r²SCAN run on YZr4N6 (space group Cmcm) finished: B_0 = 217 GPa
r²SCAN+rVV10 run on Sr6AlSb2 (space group P-62m) finished: B_0 = 29 GPa
r²SCAN+rVV10 run on Ca6Bi3O2 (space group I4/mmm) finished: B_0 = 50 GPa
r²SCAN run on TmYO3 (space group C2) finished: B_0 = 158 GPa
r²SCAN run on TbCu2Al3 (space group P6/mmm) finished: B_0 = 109 GPa
r²SCAN+U run on Ba2CoTiO6 (space group C2/m) finished: B_0 = 122 GPa
GGA-PBEsol run on Pt3S2SeOTe2 (space group Cm) finished: B_0 = 51 GPa
r²SCAN run on SrZrPt2Zn2 (space group P-3m1) finished: B_0 = 86 GPa
r²SCAN run on Nb4AlSiC2 (space group P-6m2) finished: B_0 = 196 GPa
r²SCAN+D4 run on ordered WSe0.8S1.2 (space group R3m) finished: B_0 = 54 GPa
r²SCAN+rVV10 run on LaAuO (space group P4/nmm) finished: B_0 = 84 GPa
SevenNet-0 (machine-learned potential) run on RbKC2O2 (space group Cmcm) finished: B_0 = 17 GPa
r²SCAN run on B20 RuGe (space group P213) finished: B_0 = 187 GPa
r²SCAN+rVV10 run on Cd4TlBiAs4 (space group P2/m) finished: B_0 = 54 GPa
r²SCAN run on Nb3Mo2Ir (space group Cmmm) finished: B_0 = 241 GPa
r²SCAN, Reuss's bound at 300 K run on NaLiHSiB3O8 (space group P21/c) finished: B_0 = 52 GPa
r²SCAN run on YSc2GaN (space group P4/mmm) finished: B_0 = 109 GPa
GGA-PBEsol run on BaPt4Cd (space group F-43m) finished: B_0 = 148 GPa
r²SCAN run on Y3InN2 (space group P63/mmc) finished: B_0 = 107 GPa
r²SCAN run on ordered MnGa0.25Al0.75 (space group Pmmm) finished: B_0 = 98 GPa
r²SCAN run on Sc4C2BiSb (space group P-6m2) finished: B_0 = 101 GPa
r²SCAN+rVV10 run on Th2CSe (space group R-3m) finished: B_0 = 121 GPa
GGA-PBEsol run on V2Pt3Ir3 (space group P-6m2) finished: B_0 = 318 GPa
GGA-PBEsol run on Co2NiIn2 (space group R3m) finished: B_0 = 130 GPa